Calculated properties

Crystal  Space group  Method  Crystallographic density Dx [g/cm3]  Energy above the convex hull of competing phases [meV per atom]  Cohesive energy (E_coh) [eV/atom]  Density of states at the Fermi level [per eV per atom]
CeCoSi2  Cmcm, orthorhombic  r2SCAN  6.38  -20  5.24  0.80